Computed values

DFT-HSE06 predicts that Tl$_{3}$SbS$_{3}$ (Cm) has a theoretical E$_{g}$ of 0.00 eV. Experiment gives Tl3SbS3 (R3m) a band gap of 1.8 eV.